First-principles data

According to DFT-PBEsol, Sb substituting for P in Fe2P2O7 (space group C2/m) (1 in 6) (remark: doubtful: the cells may differ in a second way, such as a distortion that only some of them made, so their differences needn't come from the stated change) has a substitution energy of 4.0 eV.
According to TPSS, Fe substituting for Be in BeO (space group P42/mnm) (1 in 16) (remark: doubtful: it includes the strain energy of another functional's geometry) has a substitution energy of 5.3 eV.
At the DFT-HSE06 level, Ga substituting for Si (9-fold site) in Zr5Si3 (space group Fmmm) (1 in 12) shows a substitution energy of 1.0 eV.
At the SevenNet-l3i5 (machine-learned potential) level, Cl substituting for S (site 1 of 4) in Hf4S4Se3Te (space group P3m1) (1 in 12) (remark: doubtful: it includes the strain energy of another functional's geometry) shows a substitution energy of -0.2 eV.
At the PET-OMAD-S (machine-learned potential) level, Zr substituting for Ti in TiHfGe4 (space group C2/m) (1 in 6) shows a substitution energy of -0.2 eV.
According to DFT-HSE06, Mn substituting for Cu in Pt4Cu2Al9 (space group P-1) (1 in 4) has a substitution energy of 1.7 eV.
According to PET-OMat-S (machine-learned potential), Ag substituting for Zn in Zn2Sr (space group P6/mmm) (1 in 24) has a substitution energy of -0.1 eV.
At the SevenNet-0 (machine-learned potential) level, vanadium substituting for Ti in L12 Al3Ti (space group Pm-3m) (1 in 8) shows a substitution energy of 0.8 eV.
According to AM05, P substituting for Se in KCuSe (space group P63/mmc) (1 in 8) (remark: doubtful: it includes the strain energy of another functional's geometry) has a substitution energy of 1.1 eV.
According to SevenNet-0 (machine-learned potential), P substituting for Si (site 2 of 5) in Sn2Si5 (space group C2/m) (1 in 30) has a substitution energy of -0.2 eV.
At the DFT (LDA) level, Te substituting for Ir in IrO2 (space group P42/mnm) (1 in 16) (remark: doubtful: it includes the strain energy of another functional's geometry) shows a substitution energy of 0.9 eV.
At the DFT-r2SCAN level, Se substituting for P (5-fold site) in ZnNi4Ca2P3 (space group C222) (1 in 9) shows a substitution energy of 0.1 eV.
According to DFT-HSE06, Bi substituting for W in ZnWO4 (space group P2/c) (1 in 8) (remark: doubtful: it includes the strain energy of another functional's geometry) has a substitution energy of 8.9 eV.
According to DFT-r2SCAN, Cd substituting for Ga (next to 3 As and 1 Te) in Ga5As3Te3 (space group Pmm2) (1 in 15) has a substitution energy of 0.4 eV.
At the DFT-HSE06 level, O substituting for F (3-fold site) in Cd2KF5 (space group Immm) (1 in 20) shows a substitution energy of 3.8 eV.
At the r²SCAN+rVV10 level, Cl substituting for S (next to 2 Cd and 2 Mg) in Mg3Cd3S2Te4 (space group P1) (1 in 6) (remark: doubtful: it includes the strain energy of another functional's geometry) shows a substitution energy of 0.9 eV.